K$_{4}$ZnP$_{2}$ (C222$_{1}$) was studied in r2SCAN, where its volume of the unit cell equals 878.7 Å³, its number of formula units Z equals 4 and its volume per atom equals 31.38 Å³.